Computed values

[r2SCAN+D4] orthoferrite FeYO₃ (remark: the highest of several in any direction; with HSE06's ε∞): LO phonon at Γ = 694 cm⁻¹
[HSE06+D3] orthorhombic NiLiPO₄ (Pnma) (remark: D3 may have made this false; the highest of several in any direction): LO phonon at Γ = 1210 cm⁻¹
[DFT (PBEsol)] scheelite-type MoCaO₄ (remark: the highest of several in any direction): LO phonon at Γ = 900 cm⁻¹